First-principles data

Q: What does r²SCAN give for Ti2Pt2Cu2InAl (P-4m2)?
A: The average Ti Bader charge is 1.49 e, the average Pt Bader charge is -2.17 e, the average Cu Bader charge is -0.41 e, the average In Bader charge is 0.34 e and the average Al Bader charge is 1.87 e.

Task: estimate the r²SCAN result for YV6Sn6 (P6/mmm).
Answer: average Y Bader charge 1.54 e, average V Bader charge 0.52 e and average Sn Bader charge -0.77 e

Q: What does r²SCAN give for TaNbPt14 (P4/mmm)?
A: The average Ta Bader charge is 1.90 e, the average Nb Bader charge is 1.76 e and the average Pt Bader charge is -0.26 e.

Q: What does r2SCAN+rVV10 give for C10H6N2O4 (C2/c)?
A: The average C Bader charge is 0.36 e, the average H Bader charge is 0.12 e, the average O Bader charge is -0.85 e and the average N Bader charge is -0.47 e.

Q: What does r2SCAN+rVV10 give for Pr2Bi (I4/mmm)?
A: The average Pr Bader charge is 0.90 e and the average Bi Bader charge is -1.80 e.

Task: estimate the r²SCAN result for WNi8Pt3 (Pm).
Answer: average W Bader charge 0.90 e, average Ni Bader charge 0.11 e and average Pt Bader charge -0.60 e

Q: What does r2SCAN+U give for Ra2CoMoO6 (Fm-3m)?
A: The average Ra Bader charge is 1.64 e, the average Co Bader charge is 1.43 e, the average Mo Bader charge is 2.84 e and the average O Bader charge is -1.26 e.

Task: estimate the r²SCAN result for Sc4MgRu3 (P4/mmm).
Answer: average Sc Bader charge 1.41 e, average Mg Bader charge 1.25 e and average Ru Bader charge -2.30 e

Task: estimate the r²SCAN result for Mo3Al4Ge2 (C2).
Answer: average Mo Bader charge -1.02 e, average Al Bader charge 1.23 e and average Ge Bader charge -0.94 e

Q: What does r²SCAN give for FrCa2Ta3O10 (P4/mmm)?
A: The average Fr Bader charge is 0.91 e, the average Ca Bader charge is 1.65 e, the average Ta Bader charge is 2.99 e and the average O Bader charge is -1.32 e.

Task: estimate the r²SCAN result for NiPt2Cu (P4/mmm).
Answer: average Ni Bader charge 0.43 e, average Pt Bader charge -0.42 e and average Cu Bader charge 0.41 e

Q: What does r2SCAN+rVV10 give for Cs4RbK3Cl8 (R-3m)?
A: The average Cs Bader charge is 0.85 e, the average Rb Bader charge is 0.85 e, the average K Bader charge is 0.86 e and the average Cl Bader charge is -0.85 e.

Q: What does r²SCAN give for BaHf4(PO4)6 (R-3)?
A: The average Ba Bader charge is 1.71 e, the average Hf Bader charge is 2.86 e, the average P Bader charge is 3.92 e and the average O Bader charge is -1.53 e.

Q: What does r²SCAN give for HfRhPtZn (F-43m)?
A: The average Hf Bader charge is 1.84 e, the average Rh Bader charge is -0.85 e, the average Pt Bader charge is -1.39 e and the average Zn Bader charge is 0.40 e.

Q: What does r²SCAN give for LaCo2Al10 (Cmcm)?
A: The average La Bader charge is 1.18 e, the average Co Bader charge is -2.86 e and the average Al Bader charge is 0.45 e.

Task: estimate the r²SCAN result for SnGe2Si (I-42d).
Answer: average Sn Bader charge 0.36 e, average Ge Bader charge -0.36 e and average Si Bader charge 0.36 e